| formula | symmetry | theory | unit-cell volume [Å³] | number of formula units Z |
|---|---|---|---|---|
| Ba4CuAuO4Cl2 | C2/m | r²SCAN | 612.1 | 2 |